Computed values

r2SCAN+SOC predicts that electrons in Sc4Te5S (space group C2/m) (remark: The undoped crystal's own electrons and holes change the coefficient by 10 μV/K or more up to 10²⁰ per cm³ at 300 K, up to 10²¹ at 600 K and up to 10²¹ at 900 K, and the second set's often at heavier doping and lower temperature too. Those values, of which some even have their sign reversed, hang on the overlap, and on giving electrons and holes the same relaxation time. r2SCAN can close a real gap) has a Seebeck coefficient at 300 K (doping 1e+21 per cm³) of -19 μV/K.